Computed values

DFT (r2SCAN) predicts that KS2AtO8 in C2/m has a conduction-band effective mass along b of 1.0 m₀ and an electron effective mass at 7° from the normal to the ab plane of 27 m₀.

DFT (r2SCAN) predicts that Cu₃SiS₄ in Pmn2₁, No. 31 (remark: metallic, and in good metals electrons carry most of the heat) has a B/G ratio of 2.62, a longitudinal wave velocity of 5.69 km/s, a transverse sound velocity of 2.86 km/s, an average sound velocity of 3.21 km/s, a θ_Debye of 369 K and a minimum lattice thermal conductivity of 0.95 W/mK.

DFT (r2SCAN) predicts that LaGe in Cmcm has a phonon energy ħω below which 50% of the resistivity ρ(77 K) arises of 12 meV.

r²SCAN + spin-orbit coupling gives holes in MgSrBaP₂ in Cmc2₁, No. 36 a Seebeck coefficient (1e+18 cm⁻³ doping, 600 K) of 609 uV/K, a Seebeck coefficient (1e+19 cm⁻³ doping, 600 K) of 413 uV/K, a Seebeck coefficient (1e+20 cm⁻³ doping, 600 K) of 229 uV/K and a Seebeck coefficient (1e+21 cm⁻³ doping, 600 K) of 101 uV/K.

r²SCAN+U shifted to the HSE06 gap gives VRbF₄ in C2/c, No. 15 a photon energy at which the direct absorption coefficient reaches 1 μm⁻¹ of 3.57 eV, a theoretical optical absorption onset relative to E_g of 0.06 eV, a photon energy at which the direct absorption coefficient reaches 10 μm⁻¹ of 3.62 eV, an absorption coefficient at 589 nm from direct transitions of 0.00 per μm and an ideal solar conversion efficiency of a 0.5 micron thick PV cell without phonon-assisted absorption of 0.8 %.

SevenNet-l3i5 (machine-learned potential) predicts that Hf3ZrNi2Ge2Si2 in Cm has a K_0 of 159 GPa.

DFT (r2SCAN) gives SnMnAgS₄ in Imma, No. 74 a 5p orbital population per Sn atom (occupied states) of 2.0, a 3p orbital population per S atom (occupied states) of 4.7 and a VBM-referenced center of mass of the occupied S 3p partial DOS of -3.15 eV.

hybrid DFT (HSE06) predicts that Tm₃HoLi₄S₈ in R3̄m, No. 166 (remark: 4f levels left out) has a theoretical energy gap of 2.94 eV.

DFT (r2SCAN) gives GaTl₂F₅ in Cmcm, No. 63 a conduction-band effective mass along b of 0.58 m₀, an electron effective mass m_e* along the a direction of 0.82 m₀ and a m_e* along c of 1.2 m₀.

DFT (r2SCAN) gives AlGaBeSe₄ in I4̄, No. 82 a √⟨u²⟩ per Cartesian component for Be at 298 K of 0.106 angstrom, a √⟨u²⟩ per Cartesian component for Ga at 298 K of 0.094 angstrom, a √⟨u²⟩ per Cartesian component for Al at 298 K of 0.093 angstrom and a √⟨u²⟩ per Cartesian component for Se at 298 K of 0.093 angstrom.

PET-OMat-S (machine-learned potential) predicts that ZnRbCsS in F4̄3m, No. 216 has a wavenumber of the lowest-lying optical phonon at the Brillouin zone centre (negative if imaginary) of 48.33 1/cm.

DFT (r2SCAN) gives Rh₆Cr₅Ge in Immm, No. 71 a ρλ along the worst axis of 31.2 ×10⁻¹⁶ Ω m².

hybrid DFT (HSE06) gives the (010) surface of YScO4 in Cm (5.3 Å film) a surface EA of 1.26 eV.

MACE-MPA-0 (machine-learned potential) gives BaLaAgS3 in Cmcm (+1.5% uniaxial strain along [001]) (remark: without LO-TO splitting) a maximum zone-center phonon frequency (no LO-TO splitting) of 252 1/cm.

r²SCAN+rVV10 predicts that Y₂GeTe in R3̄m, No. 166 has an average Bader charge of Y of 1.74 e, an average Bader charge of Ge of -2.08 e and an average Bader charge of Te of -1.39 e.

DFT (LDA) predicts that Mg2Rh5AlB2 in P4/mbm (remark: doubtful: it includes the strain energy of another functional's geometry) has an E_form of -0.72 eV/atom.